Computed values

| crystal | symmetry | functional | formation energy [eV/atom] |
|---|---|---|---|
| rhombohedral ZrSn2N4 | R3m | PET-OMAD-S+D3(BJ) (machine-learned potential) | -0.56 |
| tetragonal MnPt2Zn | P4/mmm | DFT (r2SCAN) | -0.68 |
| trigonal Pr2O2(CN2) | P-3m1 | DFT (r2SCAN) | -2.23 |
| hexagonal Ti4AlC2O | P-6m2 | MACE-MPA-0 (machine-learned potential) | -1.27 |